- monoclinic bismuth oxide (Bi2O3) (P2_1/c): r²SCAN valence-band separation E_v1 − E_v2 0.07 eV
- orthorhombic Ba2Nb2O7 (Cmc2_1): r²SCAN elastic modulus c11 271 GPa, elastic modulus c12 49.0 GPa, elastic modulus c13 110 GPa, elastic modulus c22 115 GPa, elastic modulus c23 6.5 GPa, elastic modulus c33 104 GPa